Q: What does PBEsol give for rhombohedral HgCo2RhSc4 [R-3m]?
A: The magnetic moment per atom is 0.06 Bohr magnetons per atom.

Q: What does r²SCAN+rVV10 give for trigonal In4Cs2O7 [P-31m]?
A: The magnetic moment per atom is 0.00 Bohr magnetons per atom.

Q: What does r²SCAN+U give for sarcopside-type Ni3P2O8?
A: The magnetic moment per atom is 0.15 Bohr magnetons per atom.

Task: estimate the r²SCAN+rVV10 result for monoclinic Fe2SeS2 [C2/c].
Answer: magnetic moment per atom 0.47 Bohr magnetons per atom